First-principles data

Task: estimate the HSE06, with the vacuum from r2SCAN+rVV10 result for the (0001) surface of WTe2 [P63/mmc].
Answer: E_vac − E_VBM (HSE06) 4.70 eV and E_vac − E_CBM (HSE06, most stable face) 3.72 eV

Q: What does MACE-MPA-0+D3(BJ) (machine-learned potential) give for ScGaAl2N4 [P4mm] (remark: without LO-TO splitting)?
A: The highest phonon wavenumber at q = 0 (without LO–TO splitting) is 714 cm^-1.